Crystal; Space group; Functional; E_form [eV atom⁻¹]
Ca2VO4 (calcium vanadium oxide); No. 55; r²SCAN+U; -3.02
MgCu2SiSeS3; No. 31; hybrid DFT (HSE06); -0.81